DFT results

r2SCAN predicts that tetragonal Ni-Pt-Au compound Ni2Pt3Au in P4/mmm, #123 has a Re ε_r at 633 nm wavelength of -13 and an imaginary part of the dielectric constant at a wavelength of 633 nm of 21.
r2SCAN gives tetragonal Y-Ni-In compound Y4Ni3In16 in P4/mmm, #123 a Re ε_r at 633 nm wavelength of -4.2 and an imaginary part of the dielectric constant at a wavelength of 633 nm of 32.